Calculations on p-type carriers in Ge2SeS [P21/m, #11] with r2SCAN with spin–orbit coupling (remark: The undoped crystal's own electrons and holes change the coefficient by 10 μV/K or more up to 10¹⁸ per cm³ at 900 K, and the second set's often at heavier doping and lower temperature too. Those values hang on the gap, and on giving electrons and holes the same relaxation time. r2SCAN usually makes a gap too narrow. HSE06 gives these bands a gap of 1.52 eV) yield a peak τ-scaled power factor σS²/τ at 300 K of 12 ×10¹⁰ W/(m K² s), a peak τ-scaled power factor σS²/τ at 600 K of 31 ×10¹⁰ W/(m K² s) and a peak τ-scaled power factor σS²/τ at 900 K of 49 ×10¹⁰ W/(m K² s).

Calculations on the Mössbauer signal from 237Np nuclei in Tl3Np2VSe6 [C2/m, #12] with r2SCAN+rVV10 yield a Np Mössbauer shift δ (w.r.t. NpAl2) of 13 mm/s.

With r2SCAN+rVV10, we obtain for a-Ge7Sb12Se81 (at.%) (remark: a learned potential made the glass; its conductivities tend to be high) a minimum thermal conductivity at 300 K (Cahill-Pohl model) of 0.24 W m⁻¹ K⁻¹, a Cahill-Pohl lower limit to the thermal conductivity at high T of 0.25 W m⁻¹ K⁻¹, a longitudinal sound velocity vl of 2.10 km/s and a S-wave velocity of 1.12 km/s.

Calculations on a Hf2TlC MAX phase(10-12) slab with r²SCAN yield a surface energy σ of 2.04 J/m2.

Calculations on AuH3SBr3 [Pc] with r2SCAN+rVV10 yield a density of states at the Fermi level with spin-orbit coupling of 0.06 per eV per atom.

Calculations on B2NP [Pmn21, #31] with HSE06 yield a calculated minimum direct band gap of 1.624 eV.

Calculations on Zr2NiPdCu2Ga2 [P-4m2, #115] with r²SCAN yield an interband part of Im ε(ω) at a photon energy of 0.5 eV of 13, an interband part of Im ε(ω) at a photon energy of 0.75 eV of 34, an interband part of Im ε(ω) at a photon energy of 1 eV of 35, an interband part of Im ε(ω) at a photon energy of 1.25 eV of 28, an interband part of Im ε(ω) at a photon energy of 1.5 eV of 22 and an interband part of Im ε(ω) at a photon energy of 2 eV of 16.

Calculations on columbite cobalt niobate with HSEsol yield an E_form of -2.56 eV atom⁻¹.

Calculations on La6Ga2ON [Fm-3m, #225] with r2SCAN+rVV10 yield a La 5d orbital occupancy per atom of 1.9, a centroid of the occupied La 5d PDOS (EF = 0) of -1.75 eV, a La 4f orbital occupancy per atom of 0.2, a centroid of the occupied La 4f PDOS (EF = 0) of -2.14 eV, a Ga 4s orbital occupancy per atom of 1.2 and a centroid of the occupied Ga 4s PDOS (EF = 0) of -5.62 eV.

Calculations on F on O's site in Al4SiO8 [C2/m] (site 4i at 0.16 0 0.21, in the growth that favours it most) with r2SCAN with HSE06 band edges yield a formation energy for EF in the middle of the band gap of 0.39 eV.

Calculations on Sc2Cr4Si3C3 [C2/c, #15] with r²SCAN yield a plasma energy of 1.33 eV, a Fermi velocity vF (rms) of 1.97 ×10⁵ m/s, a bulk resistivity × electron mean free path of 60.6 ×10⁻¹⁶ Ω m², a ħω_p,min of 1.00 eV, a max. plasma freq. of 1.60 eV and a resistivity × MFP along the best axis of 45.2 ×10⁻¹⁶ Ω m².

Calculations on the NiSi (011) (MnP structure)/La (111) interface with r2SCAN+rVV10 (remark: this method failed its lab check) yield a W_sep of 3.15 J/m2, an adhesion work (no more than twice the surface energy of the metal) of 1.70 J/m2 and a contact angle of 0 °.